Simulation summary

[r2SCAN meta-GGA] TaNb5Ru6 [Immm]: field gradient Vzz (Ta) = 7.87 ×10²¹ V/m², field gradient's asymmetry (Ta) = 0.73, quadrupole coupling size (Ta) = 603 MHz, highest NQR line (Ta) = 122 MHz
[r2SCAN+rVV10] film of monoclinic ScAl3N4(010) [wurtzite (11-20)] on orthorhombic InGaN2(010) [wurtzite (10-10)]: work of separation = 1.91 J/m², shortest distance across = 1.95 Å, interface dipole = -0.50 eV
[r2SCAN with HSE06 band edges] BaAgSeF [P4/nmm], selenium-on-fluorine antisite defect (remark: further charges may be stable): transition level above valence band (0/-1) = 0.75 eV, transition level below conduction band (0/-1) = 1.51 eV
[r2SCAN meta-GGA] Sc2Sn3Bi [I4_1/amd]: unscreened plasma energy of free electrons = 4.05 eV, least unscreened plasma energy over polarisations = 2.67 eV, lowest plasmon = 14.41 eV, plasmonic quality −ε1/ε2 at 633 nm = 0.26, sunlight absorbed by an opaque piece = 35 %, daylight through a 10 nm film = 22 %
[r2SCAN meta-GGA] BaIrCuGa2 [P4/mmm]: electrons per atom (filled shells, Ba 5p) = 5.9, band centre from the Fermi level (filled shells, Ba 5p) = -14.19 eV, electrons per atom (filled shells, Ir 5d) = 8.1, band centre from the Fermi level (filled shells, Ir 5d) = -3.38 eV, electrons per atom (filled shells, Cu 3d) = 9.8, band centre from the Fermi level (filled shells, Cu 3d) = -2.19 eV
[r2SCAN+rVV10 with HSE06 band edges] leiteite ZnAs2O4, nitrogen at the oxygen position, 4e site at (0.39, 0.63, 0.08), most favorable growth conditions for the defect: formation energy with Fermi level at valence band top (charge +1) = 2.87 eV, formation energy with Fermi level at valence band top (charge 0) = 3.13 eV, formation energy with Fermi level at valence band top (charge -1) = 4.84 eV
[r2SCAN+rVV10] Cu3Au(111) on a polar orthorhombic hafnia-structured ZrO2(100) substrate: spacing = 2.15 Å
[HSE06 hybrid DFT] C10H11N3O2 [P-1]: calculated least direct gap = 2.24 eV, calculated band gap with spin-orbit coupling = 2.03 eV
[DFT (PBEsol)] Na2BaS2 [P-3m1]: volume = 26.5 Å³/atom
[r2SCAN+rVV10] C18H14N2O2S2 [P2_1/c]: electrons per atom (filled shells, C 2p) = 2.7, band centre from the valence band top (filled shells, C 2p) = -5.70 eV, electrons per atom (filled shells, H 1s) = 0.7, band centre from the valence band top (filled shells, H 1s) = -6.29 eV, electrons per atom (filled shells, O 2p) = 4.1, band centre from the valence band top (filled shells, O 2p) = -5.28 eV
[r2SCAN with HSE06 band edges] Hf2Cu on β-Ga2O3(001) (remark: this method failed its lab check): electron barrier = 0.02 eV, hole barrier = 4.16 eV
[DFT (PBEsol)] L21 TiCu2Al, under biaxial strain of -1.6% in the (001) plane (remark: without LO-TO splitting): highest zone-center phonon frequency = 306 cm-1
[DD-RSH-CAM] La4MnOS6 [P6_3mc], neutral sulfur vacancy (5-fold site), periodic cell with 24 atoms (remark: not the ground state): calculated gap between filled and empty levels = 0.919 eV, net spin moment of the cell = 10 μB, largest spin moment on one atom = 4.654 μB
[OFR2] Ta2W5 [R-3m]: calculated band gap = 0.00 eV
[SCAN] HfNbCu [P4/nmm]: formation energy = -0.13 eV/atom
[r2SCAN+rVV10] InTi3Se6 [P-3m1]: resistivity times mean free path along worst axis = 367 ×10⁻¹⁶ Ω m²